SevenNet-0 (machine-learned potential) predicts that RuCrAs2 (#26) has a unit cell volume (Z = 2) of 124.0 Å³.
r²SCAN predicts that LaPdAg (#189) has a unit cell volume (Z = 3) of 205.5 Å³ and a volume per atom of 22.83 Å³.